Calculated properties

formula  symmetry  method  result
Ba2O(SeO4)  #14  r2SCAN+rVV10  unit cell volume (32 atoms) 587.8 Å³; volume per atom 18.37 Å³
pyrite-type ruthenium disulfide  #205  DFT-HSE06  cell volume V (Z = 4) 175.6 Å³
NiAgF4  #65  DFT-PBEsol  volume of the unit cell 153.0 Å³; number of atoms in the cell 12
In5GaPSb5  #8  SevenNet-l3i5 (machine-learned potential)  conventional cell volume 807.0 Å³; number of formula units Z 2